Computed values

compound	space group	theory	result
Bi4Se2S3Te	Cm	PBE+D3	unit cell volume (20 atoms) 571.0 Å³
Sr2RaS3	P-3m1	PBEsol	unit cell volume 174.9 Å³; number of formula units Z 1
CsRb2TlCl4	P2/m	PBEsol	unit cell volume (8 atoms) 284.8 Å³; volume per atom 35.60 Å³
Zn2CdS3	I-4m2	MACE-MPA-0 (machine-learned potential)	unit cell volume (12 atoms) 264.9 Å³; volume per atom 22.07 Å³
ZnAgKCl4	P21/m	r2SCAN+rVV10	unit cell volume (Z = 2) 346.5 Å³
TlCo2RuO6	P312	r²SCAN	unit cell volume (Z = 1) 141.2 Å³
InZnAuY	F-43m	PBEsol	unit cell volume 317.6 Å³; number of formula units Z 4
Nb15PbB16	Cmm2	r²SCAN	unit cell volume (Z = 2) 743.0 Å³; volume per atom 11.61 Å³
Ru2CuOI6	Immm	r2SCAN+rVV10	unit cell volume 624.4 Å³; number of atoms in the cell 20; volume per atom 31.22 Å³
VBrCl	P63mc	r2SCAN+rVV10	unit cell volume 138.9 Å³; number of atoms in the cell 6
LuErTe2	R-3m	PBEsol	unit cell volume (hexagonal axes, Z = 3) 320.9 Å³
AgSc2Si2	P4/mbm	r²SCAN	unit cell volume 178.0 Å³; number of formula units Z 2
SnCdAs2	R-3m	LDA	unit cell volume (hexagonal axes) 261.9 Å³; number of atoms in the cell 12
Mn7LiSe8	Fm-3m	r²SCAN	unit cell volume 1258 Å³; number of formula units Z 4
AlGaPSb	P3m1	LDA	unit cell volume 95.84 Å³; number of formula units Z 1
Ti6IrPd	I4/mmm	r²SCAN	unit cell volume (Z = 2) 255.9 Å³; volume per atom 15.99 Å³